First-principles data

At the r²SCAN level, TiLa2O4 [I4/mmm, tetragonal] shows a formation energy of -3.34 eV per atom. At the HSEsol level, Na2SiN2 [Ibam, orthorhombic] shows a formation energy of -0.72 eV per atom. According to r2SCAN+rVV10, zinc-blende copper monochloride has a formation energy of -0.58 eV per atom. In the lab, it shows a formation enthalpy of -137.2 kJ/mol. According to PBE+D3, GaSbBP3 [P3m1] has a formation energy of 0.09 eV per atom. According to r²SCAN, ZnV2C [R-3m, rhombohedral] has a formation energy of -0.41 eV per atom. At the r²SCAN level, Sr3LaN6 [R3c] shows a formation energy of -0.69 eV per atom. At the r²SCAN level, Cr2Al2Bi2O9 [Pbam, orthorhombic] shows a formation energy of -2.36 eV per atom. At the r²SCAN level, Al4ThPr2 [Immm, orthorhombic] shows a formation energy of -0.45 eV per atom.